r²SCAN+rVV10 with HSE06 band edges predicts that Fm-3m HoTe(100) on P63mc CdS(10-10) (remark: this method failed a lab check: a barrier's change between two metals on one substrate; 4f levels left out) has a Schottky barrier height for electrons of 0.26 eV and a Schottky barrier height for holes of 1.93 eV. r²SCAN+rVV10 with HSE06 band edges gives hexagonal WC (11-20) on an α-SeO$_{2}$ (100) substrate (remark: this method failed a lab check: a barrier's change between two metals on one substrate) a Schottky barrier height for electrons of 2.24 eV and a Schottky barrier height for holes of 2.78 eV. r²SCAN+rVV10 with HSE06 band edges gives fcc Al (111) on a hexagonal Si$_{3}$N$_{4}$ (0001) substrate (remark: this method failed a lab check: a barrier's change between two metals on one substrate) a Schottky barrier height for electrons of 3.79 eV and a Schottky barrier height for holes of 2.00 eV. r²SCAN+rVV10 with HSE06 band edges gives Fm-3m Ir(110) on Cc Ga2Se3(010) (remark: this method failed a lab check: a barrier's change between two metals on one substrate) a Schottky barrier height for electrons of 1.05 eV and a Schottky barrier height for holes of 1.00 eV. r²SCAN with HSE06 band edges gives InP (110) covered by NbRh$_{3}$ (remark: this method failed its lab check) a Schottky barrier height for electrons of 0.52 eV and a Schottky barrier height for holes of 0.81 eV. r²SCAN+rVV10 with HSE06 band edges predicts that 1L WSi$_{2}$N$_{4}$ in contact with Cu (111) (remark: this method failed a lab check: a barrier's change between two contacts, against spectra) has a Schottky barrier height for electrons of 1.258 eV and a Schottky barrier height for holes of 1.436 eV. r²SCAN+rVV10 with HSE06 band edges predicts that a W (110)/MgAl$_{2}$O$_{4}$ (001) stack has a Schottky barrier height for electrons of 3.09 eV. r²SCAN+rVV10 with HSE06 band edges gives cubic ScSb (100) on a cubic CrN (100) substrate (remark: this method failed a lab check: a barrier's change between two metals on one substrate) a Schottky barrier height for electrons of 0.52 eV and a Schottky barrier height for holes of 1.10 eV. r²SCAN with HSE06 band edges predicts that TiGa3 on O-terminated diamond(110) (remark: this method failed its lab check) has a Schottky barrier height for electrons of 3.17 eV and a Schottky barrier height for holes of 2.13 eV. r²SCAN+rVV10 with HSE06 band edges gives cubic ScAl$_{3}$ (100) on a rhombohedral CuGaO$_{2}$ (01-12) substrate (remark: this method failed a lab check: a barrier's change between two metals on one substrate) a Schottky barrier height for electrons of 0.39 eV and a Schottky barrier height for holes of 2.05 eV. r²SCAN with hybrid band edges gives amorphous Y$_{0.8}$Ta$_{0.2}$O$_{1.7}$ on Si$_{3}$Ge (remark: a learned potential made the glass; this method failed its lab check) a conduction band offset (CBO, Y$_{0.8}$Ta$_{0.2}$O$_{1.7}$ minus Si$_{3}$Ge) of 1.748 eV and a valence band offset (VBO, barrier for holes from Si$_{3}$Ge into Y$_{0.8}$Ta$_{0.2}$O$_{1.7}$) of 3.175 eV. r²SCAN+rVV10 with HSE06 band edges predicts that a Ni (111)/LiNbO$_{3}$ (11−20) stack has a Schottky barrier height for electrons of 1.04 eV. r²SCAN+rVV10 with HSE06 band edges predicts that cubic LaH$_{2}$ (110) on a SiO$_{2}$ (100) [P4$_{1}$2$_{1}$2] substrate (remark: this method failed a lab check: a barrier's change between two metals on one substrate) has a Schottky barrier height for electrons of 1.83 eV and a Schottky barrier height for holes of 5.73 eV. r²SCAN with hybrid band edges gives amorphous Al$_{0.9}$Si$_{0.1}$O$_{0.94}$N$_{0.4}$ on GaN (remark: a learned potential made the glass; this method failed a lab check: barrier for electrons) a conduction band offset (CBO, Al$_{0.9}$Si$_{0.1}$O$_{0.94}$N$_{0.4}$ minus GaN) of 2.246 eV. r²SCAN with hybrid band edges predicts that amorphous Ta$_{0.6}$B$_{0.4}$O$_{2.1}$ on GaN (remark: a learned potential made the glass; this method failed a lab check: barrier for electrons) has a conduction band offset (CBO, Ta$_{0.6}$B$_{0.4}$O$_{2.1}$ minus GaN) of 1.669 eV. r²SCAN+rVV10 with HSE06 band edges gives α-Ti$_{3}$AlC$_{2}$ (0001) on a cubic Li$_{3}$Sb (111) substrate (remark: this method failed a lab check: a barrier's change between two metals on one substrate) a Schottky barrier height for electrons of -0.0791 eV and a Schottky barrier height for holes of 1.11 eV.